DFT results

Formula	Symmetry	Functional	Remark	Result
Mn3PtCo2Sb3	P3m1, no. 156	LDA	another spin order may be lower	net moment 10.07 μB/formula unit
CsCu15Sn16	P-3m1, no. 164	r2SCAN+rVV10	-	magnetic moment 0.00 μB per formula unit
Na2RhP	P4/nmm, no. 129	r2SCAN	-	net moment per formula unit 0.00 μB
NiFe	Pm-3m, no. 221	LDA (VWN)	-	total magnetic moment 3.35 μB/formula unit
RbLaTc2O6	Fm-3m, no. 225	r2SCAN	-	total magnetic moment 0.00 μB/formula unit
GdPdAl	P-62m	PBEsol+SOC	-	total spin moment per formula unit 7.10 μB
MnCoAs	F-43m, no. 216	r2SCAN	-	net moment 3.0 μB per formula unit
Pb2CoF6	Cmce, no. 64	PBE+U	another spin order may be lower	net moment per formula unit 3.00 μB